Computed values

At the r²SCAN level, GdCuGa3 [I4mm] shows a Ga 4s orbital occupancy per atom of 1.1, a Ga 4s-band center vs. EF (occupied states) of -6.74 eV, a Ga 4p orbital occupancy per atom of 2.2 and a Ga 4p-band center vs. EF (occupied states) of -3.51 eV.

According to the study of a defect (r2SCAN+rVV10, against HSE06's band edges), Na on Sn's site in Cs2Sn2ICl5 [Amm2] has a defect formation energy (DFE) with EF at the center of the band gap, under defect-favoring growth conditions of -0.75 eV and a ΔHf of the defect at EF = E_VBM + Eg/2 on its energetically preferred site, in its most favorable growth limit of -0.75 eV.

According to r²SCAN, CoPd2Pt [P4/mmm] has a theoretical band-gap energy of 0.0 eV.

At the r²SCAN level, Nb4ZnSnC2 [P-6m2] shows a Nb 4d orbital occupancy per atom of 4.2, a Nb 4d-band center vs. EF (occupied states) of -3.13 eV, a Zn 3d orbital occupancy per atom of 9.9, a Zn 3d-band center vs. EF (occupied states) of -6.96 eV, a Sn 5s orbital occupancy per atom of 1.3 and a Sn 5s-band center vs. EF (occupied states) of -8.20 eV.